Calculated properties

crystal & space group & system & functional & V/N [Å³/atom] \\
\hline
GaInAl2N4 & C2/m & +0.75% uniaxial strain along [001] & DFT-r2SCAN & 9.7 \\